Computed values

K2SiP2 (space group Ibam, No. 72) was studied in MACE-MPA-0+D3(BJ) (machine-learned potential), where its volume of the unit cell equals 521.9 Å³ and its number of formula units Z equals 4. Within PET-OMAD-S (machine-learned potential), Sc2InBN4 (space group P3m1) is found to have a conventional cell volume of 101.2 Å³ and a number of formula units Z of 1. Within r2SCAN, MgNb3S6 (space group P6322) is found to have a volume of the unit cell (Z = 2) of 378.4 Å³. Mg4Cu2Zn intermetallic (space group R-3m, No. 166) was studied in N12, where its unit cell volume (hexagonal axes, Z = 3) equals 361.4 Å³. antifluorite Rb2Te was studied in r2SCAN+rVV10, where its volume of the conventional unit cell equals 612.0 Å³, its number of formula units Z equals 4 and its volume per atom equals 51.00 Å³. niobium arsenide (NbAs) (space group P63/mmc, No. 194) was studied in PBE, where its unit cell volume (4 atoms) equals 72.69 Å³ and its volume per atom equals 18.17 Å³. Within r2SCAN, aluminum arsenide (AlAs) (space group Pa-3, No. 205) is found to have a conventional cell volume (16 atoms) of 338.3 Å³. Hg3S2Te (space group P3m1, No. 156) was studied in WC, where its cell volume V (Z = 1) equals 169.7 Å³ and its volume per atom equals 28.28 Å³.